{"formula": "Tl3Ce3GeS8", "sg": "R-3m", "xc": "r²SCAN+rVV10", "net magnetic moment [μB per formula unit]": 1.00}
{"formula": "Cu3VO4 (copper(I) vanadate)", "sg": "I-42m", "xc": "DFT-PBEsol", "total magnetic moment [μB per formula unit]": 0.00}
{"formula": "Mg2ZnN2", "sg": "Ibca", "xc": "DFT-r2SCAN", "total spin moment [μB per formula unit]": 0.00}
{"formula": "TaNb3Te8", "sg": "P2/m", "xc": "vdW-DF3-opt2", "total magnetic moment [μB/formula unit]": 0.00}
{"formula": "MgNi5As4", "sg": "I4_1md", "xc": "r²SCAN+rVV10", "net moment [μB/formula unit]": 0.00}
{"formula": "Rb2BeSiS4", "sg": "C2", "xc": "DFT-PBE", "net magnetic moment [μB per formula unit]": 0.00}
{"formula": "TlPr3O6", "sg": "Ia-3", "xc": "DFT-r2SCAN", "remark": "4f moments left out", "net magnetic moment per formula unit [μB]": 0.00}
{"formula": "Y2ZrGeTe6", "sg": "P6_3/mcm", "xc": "r²SCAN+rVV10", "magnetic moment [μB per formula unit]": 0.00}
{"formula": "NaBeSb", "sg": "P6_3/mmc", "xc": "DFT-HSE06", "net magnetic moment per formula unit [μB]": 0.00}
{"formula": "BeGa2O4", "sg": "Fd-3m", "xc": "DFT-r2SCAN", "magnetic moment [μB per formula unit]": 0.00}
{"formula": "Ba2Pd2P2H", "sg": "P21", "xc": "DFT-r2SCAN", "magnetic moment [μB per formula unit]": 0.00}
{"formula": "Fe4Co4CN", "sg": "P4/mmm", "xc": "DFT-PBE", "remark": "another spin order may be lower", "magnetic moment per formula unit [μB]": 13.16}
{"formula": "CdS2O7 (cadmium disulfate)", "sg": "C2", "xc": "DFT-r2SCAN", "magnetic moment [μB per formula unit]": 0.00}
{"formula": "MgNiPdSn", "sg": "F-43m", "xc": "DFT-r2SCAN", "total spin moment [μB per formula unit]": 0.00}
{"formula": "Ba2PtH6", "sg": "I4/mmm", "xc": "DFT-r2SCAN", "net moment per formula unit [μB]": 0.00}
{"formula": "inverse spinel nickel ferrite", "sg": "Imma", "xc": "r²SCANh", "magnetic moment per formula unit [μB]": 2.00}
{"formula": "ZrMnZnCu3", "sg": "R3m", "xc": "DFT-PBEsol", "remark": "another spin order may be lower", "total spin moment [μB/formula unit]": 3.37}
{"formula": "VCu2Ga5", "sg": "I4/mmm", "xc": "DFT-r2SCAN", "magnetic moment [μB per formula unit]": 0.00}
{"formula": "ZrFeP", "sg": "P4/nmm", "xc": "DFT-r2SCAN", "magnetic moment per formula unit [μB]": 0.00}
{"formula": "Cu6TiVSe8", "sg": "F-43m", "xc": "DFT-r2SCAN", "total spin moment [μB per formula unit]": 0.00}
{"formula": "FePt", "sg": "Pm-3m", "xc": "DFT-r2SCAN", "remark": "not the ground state", "magnetic moment [μB/formula unit]": 3.59}
{"formula": "KNiGaF6", "sg": "P312", "xc": "BEEF-vdW", "magnetic moment [μB/formula unit]": 2.00}
{"formula": "Mn3Rh", "sg": "Cmcm", "xc": "DFT-r2SCAN", "net magnetic moment per formula unit [μB]": 4.26}
{"formula": "Li4Pd", "sg": "I4/m", "xc": "DFT-r2SCAN", "total spin moment [μB/formula unit]": 0.00}
{"formula": "MnCdAl2", "sg": "I4/mmm", "xc": "DFT-r2SCAN", "remark": "not the ground state", "total spin moment [μB per formula unit]": 2.36}
{"formula": "La2SiP2S2", "sg": "Imma", "xc": "DFT-r2SCAN", "total magnetic moment per formula unit [μB]": 0.00}
{"formula": "V2SnC MAX phase", "sg": "P6_3/mmc", "xc": "DFT-r2SCAN", "remark": "the magnetic order is undecided", "net moment per formula unit [μB]": 0.00}
{"formula": "BaCuSeF", "sg": "P4/nmm", "xc": "r²SCAN+rVV10", "magnetic moment [μB per formula unit]": 0.00}
{"formula": "KNa2Y3Hg4", "sg": "P4/nmm", "xc": "r²SCAN+rVV10", "net moment [μB per formula unit]": 0.00}
{"formula": "LaYIn2Bi2Sb2", "sg": "Pm", "xc": "r²SCAN+rVV10", "net magnetic moment [μB per formula unit]": 0.00}
{"formula": "VSn2S4Se2", "sg": "P-3m1", "xc": "rev-vdW-DF2", "remark": "another spin order may be lower", "magnetic moment per formula unit [μB]": 1.04}
{"formula": "Ag8Hg16PdIn7Se32", "sg": "P1", "xc": "r²SCAN+rVV10", "total spin moment [μB per formula unit]": 0.00}